Computed values

formula	symmetry	functional	largest local moment [Bohr magnetons]	saturation magnetic polarisation Js [T]	energy of the lowest non-ferromagnetic order relative to the ferromagnetic state [meV per magnetic atom]
Cu3GeO5	P2/m	r²SCAN	0.62	0.00	-42
W₈Cr₇BeSr₁₆O₄₈	C2	r2SCAN+U	2.33	0.17	-25